Calculated properties

MnNiLi₂O₄ in P2, monoclinic
functional: r2SCAN+U
unit cell volume: 135.7 Å³
number of atoms in the cell: 16

PdTeIBr in P2₁/m, monoclinic
functional: rVV10
conventional cell volume: 235.8 Å³
number of formula units Z: 2
volume per atom: 29.48 Å³